{"compound": "MgRuO4", "space_group": "No. 88", "method": "MS1", "remark": "another spin order may be lower", "magnetic moment per formula unit [μB]": 1.91}
{"compound": "Na2Sn2S3", "space_group": "No. 12", "method": "HSE06+D3", "net magnetic moment per formula unit [μB]": 0.00}
{"compound": "CsCaThCl7", "space_group": "Cmcm", "method": "r2SCAN+rVV10", "total magnetic moment per formula unit [μB]": 0.00}
{"compound": "CuInCrS4", "space_group": "No. 74", "method": "DFT-r2SCAN", "net magnetic moment [μB per formula unit]": 2.02}